Calculated properties

ZrTi2N in Cmmm; r²SCAN; shear modulus: 96.2 GPa; Young's modulus: 237 GPa; Poisson ratio: 0.23; density: 5.51 g/cm³; hydrostatic bulk modulus: 148 GPa; universal anisotropy index: 0.45
Sc2Ru2Al in Immm; r²SCAN; field gradient Vzz (Sc): -3.57 ×10²¹ V/m²; field gradient's asymmetry (Sc): 0.06; quadrupole coupling size (Sc): 19.0 MHz; highest NQR line (Sc): 4.07 MHz; field gradient Vzz (Ru): -11.3 ×10²¹ V/m²; field gradient's asymmetry (Ru): 0.40